We ran r²SCAN on hexagonal elpasolite AlNaCs2F6 in #166 and found that its cell volume (hexagonal axes) is 979.8 Å³ and its number of atoms in the cell is 60.

We ran PET-OMat-S (machine-learned potential) on Zr3Lu in #187 and found that its unit cell volume is 98.46 Å³, its number of atoms in the cell is 4 and its volume per atom is 24.62 Å³.

We ran r²SCAN+rVV10 on fluoranil in #14 and found that its unit cell volume is 275.3 Å³, its number of formula units Z is 2 and its volume per atom is 11.47 Å³.

When ZrSeH2 in R3m is calculated with HSE06, the unit cell volume (hexagonal axes, 12 atoms) is 145.8 Å³ and the volume per atom is 12.15 Å³.

We ran r²SCAN on NiCaSi2 in #12 and found that its conventional cell volume (Z = 2) is 139.0 Å³.

We ran PET-OMat-S (machine-learned potential) on PuRu3C in Pm-3m and found that its volume of the conventional unit cell is 71.80 Å³, its number of atoms in the cell is 5 and its volume per atom is 14.36 Å³.

We ran r²SCAN on Al2NbTi3N2 in #156 and found that its unit cell volume (Z = 1) is 106.7 Å³.

We ran PET-OMat-S (machine-learned potential) on CSi2 in #12 and found that its unit cell volume is 288.1 Å³, its number of formula units Z is 8 and its volume per atom is 12.00 Å³.

We ran GGA-PBE on TlMo3Te3 in #176 and found that its volume of the unit cell (14 atoms) is 376.7 Å³.

When SnNa4O3 in #9 is calculated with r²SCAN+rVV10, the volume of the unit cell is 520.6 Å³ and the number of atoms in the cell is 32.

We ran r²SCAN+rVV10 on SnHgAg2TeS3 in #8 and found that its unit cell volume is 416.8 Å³ and its number of atoms in the cell is 16.

We ran PET-MAD-S 1.6 (machine-learned potential) on GaAuZn2Se4 in #121 and found that its unit cell volume is 377.0 Å³, its number of formula units Z is 2 and its volume per atom is 23.56 Å³.

When WYN3 in #12 is calculated with MACE-MPA-0 (machine-learned potential) (remark: doubtful: it relaxed to a cell whose proportions differ from the given one's by over 8%), the unit cell volume (20 atoms) is 298.2 Å³.

We ran PET-MAD-S 1.6 (machine-learned potential) on wurtzite zinc telluride and found that its volume of the conventional unit cell (Z = 2) is 114.1 Å³ and its volume per atom is 28.52 Å³.

When ilmenite-type nickel titanium oxide is calculated with PBE0, the volume of the unit cell (hexagonal axes) is 300.9 Å³ and the number of formula units Z is 6.

When LiBe4H27B6 in #81 is calculated with r²SCAN, the unit cell volume (76 atoms) is 693.9 Å³.

When wolframite-type scandium tantalate in #13 is calculated with PET-OMAD-S (machine-learned potential), the volume of the conventional unit cell (12 atoms) is 138.6 Å³.

We ran LAK on zincblende SiSn and found that its volume of the conventional unit cell is 227.0 Å³, its number of formula units Z is 4 and its volume per atom is 28.38 Å³.

We ran MACE-MPA-0 (machine-learned potential) on Ti3ZrO8 in #10 and found that its unit cell volume is 135.8 Å³ and its number of formula units Z is 1.

We ran PET-OMAD-S (machine-learned potential) on Mg2STe in P3m1 and found that its cell volume V is 110.0 Å³ and its number of formula units Z is 1.

We ran HSE06 on Zn2LaPN4 in #152 and found that its unit cell volume (Z = 3) is 289.4 Å³.

We ran r²SCAN on Ca3LaNi2Co2N4 in P-4 and found that its cell volume V (12 atoms) is 182.6 Å³.

When BaYCo4P4 in P4/mmm is calculated with r²SCAN, the unit cell volume (Z = 1) is 155.5 Å³.

We ran r²SCAN on CdSr2P2 in #156 and found that its unit cell volume (Z = 1) is 144.8 Å³.

When Ga4In2P3As3 in #1 is calculated with PET-OMAD-S+D3(BJ) (machine-learned potential), the volume of the unit cell (12 atoms) is 269.0 Å³ and the volume per atom is 22.42 Å³.

When In2Zn3O4 in #160 is calculated with r²SCAN, the unit-cell volume (hexagonal axes, Z = 6) is 772.2 Å³.

When Cu3NbSe4 in P-42m is calculated with vdW-DF-cx, the unit cell volume is 169.0 Å³ and the number of atoms in the cell is 8.

When PdBaBN in #129 is calculated with r²SCAN, the unit cell volume (8 atoms) is 132.2 Å³ and the volume per atom is 16.53 Å³.

We ran r²SCAN on ZnHgSSe in #156 and found that its cell volume is 97.41 Å³, its number of formula units Z is 1 and its volume per atom is 24.35 Å³.

When Al4Hf2La in #139 is calculated with WC, the unit cell volume (14 atoms) is 289.4 Å³.

When Mo4CrTa in #10 is calculated with r²SCAN, the unit cell volume is 92.02 Å³ and the number of atoms in the cell is 6.

We ran r²SCAN on dysprosium tungstate in #167 and found that its unit-cell volume (hexagonal axes, Z = 6) is 2235 Å³ and its volume per atom is 21.91 Å³.